Calculated properties

- tetragonal Ti2RuZn (P4/mmm), uniaxial [001] strain of -1%: DFT-r2SCAN a 3.097 angstrom, c-axis lattice parameter 6.156 angstrom, theoretical density 7.373 g cm⁻³, ⟨dNN⟩ 2.665 angstrom, minimum first-shell coordination distance d_min of Zn 2.702 angstrom, longest Zn bond length in the first coordination shell 2.702 angstrom
- tetragonal hafnium oxysulfide (P4/nmm): DFT-r2SCAN mean Bader atomic volume of hafnium 10.6 Å³, mean Bader atomic volume of oxygen 10.0 Å³, mean Bader atomic volume of sulfur 19.9 Å³
- Ga2BNP2 (Cm): DFT-PBEsol ΔEf -0.35 eV/atom
- tetragonal YCuOTe (P4/nmm): DFT-HSE06 theoretical Eg^dir 2.67 eV, theoretical band gap including spin-orbit coupling 1.91 eV, theoretical minimum direct band gap with spin-orbit coupling 2.45 eV
- rhombohedral CaBiO3 (R3): DFT-r2SCAN bandgap pressure coefficient αP 29.4 meV/GPa, theoretical band gap volume deformation potential -2.78 eV, theoretical slope of the minimum direct gap vs. ln(V/V0) -3.24 eV, bulk modulus B 94.5 GPa
- monoclinic Bi3ScSe6 (P21/m): r2SCAN+rVV10 K0 40 GPa
- rhombohedral RbNa6BiO6 (R-3m): DFT-HSE06 theoretical Eg^dir 2.68 eV, theoretical band gap including spin-orbit coupling 2.68 eV, theoretical minimum direct band gap with spin-orbit coupling 2.71 eV
- stannite-type copper cobalt tin selenide: DFT-HSE06 theoretical Eg^dir 1.07 eV, theoretical band gap including spin-orbit coupling 1.02 eV